Calculated properties

Cl8Fe2Pb (#12) by r2SCAN+U+rVV10 -> distance to the convex hull 64 meV/atom, calculated density 3.25 g/cm³, SOC-corrected formation energy -1.052 eV per atom
Rb2LiVS4 (Fddd) by r2SCAN+rVV10 -> distance to the convex hull 0.0 meV/atom, cohesive energy per atom 3.95 eV per atom, calculated density 2.73 g/cm³